| crystal | space group | functional | theoretical onset–gap separation (E_onset − E_gap) [eV] | lowest photon energy with direct absorption coefficient α_dir ≥ 10 μm⁻¹ [eV] | direct optical absorption coefficient α at λ = 589 nm [per μm] | η_max of an ideal 0.5 μm thick solar cell (direct transitions only) [%] |
|---|---|---|---|---|---|---|
| TlBr | Cmcm | r²SCAN+rVV10 shifted to the HSE06 gap | 0.08 | 3.56 | 0.00 | 7.4 |
| Bi4(P2S6)3 | P21/c | r²SCAN+rVV10 shifted to the HSE06 gap | 0.32 | 3.10 | 0.00 | 7.8 |
| Ta2NbO6 | P4_2/mnm | r²SCAN shifted to the HSE06 gap | 0.01 | 1.19 | 13 | 32.3 |
| ScAsS | Pnma | r²SCAN shifted to the HSE06 gap | 0.66 | 1.67 | 24 | 9.2 |
| MnNb(PO4)2 | P2_1/m | r²SCAN+U shifted to the HSE06 gap | 0.05 | 5.40 | 0.60 | 14.8 |
| FrMnSe2 | C2/c | r²SCAN+rVV10 shifted to the HSE06 gap | 0.08 | 1.64 | 2.0 | 30.3 |
| NaCuGa2Se4 | I-4 | r²SCAN shifted to the HSE06 gap | 0.13 | 2.77 | 3.1 | 23.4 |
| PdTe2O5 | C2/c | r²SCAN+rVV10 shifted to the HSE06 gap | 0.37 | 3.25 | 0.00 | 5.0 |
| La2Mg3SiP6 | Pnma | r²SCAN shifted to the HSE06 gap | 0.04 | 2.50 | 8.4 | 19.4 |
| Na2MgUS4 | P2/m | r²SCAN shifted to the HSE06 gap | 0.34 | 2.95 | 0.00 | 8.3 |
| Ba2Sr2BiSbO | I4mm | r²SCAN+rVV10 shifted to the HSE06 gap | 0.02 | 2.37 | 7.5 | 30.3 |
| BaMgSn | P6_3/mmc | r²SCAN shifted to the HSE06 gap | 0.42 | 0.99 | 42 | 0.5 |